r2SCAN meta-GGA run on monoclinic CoAl3 intermetallic (C2/m, no. 12) finished: states at the Fermi level = 0.24 per eV per atom
r2SCAN meta-GGA run on hexagonal yttrium iridium phosphide Y5Ir19P12 (P-62m, no. 189) finished: states at the Fermi level = 0.36 per eV per atom